## Hg3GeSe4 in #5
SevenNet-l3i5+D3(BJ) (machine-learned potential) results
remark: without LO-TO splitting
highest optical phonon frequency at Γ: 271 cm^-1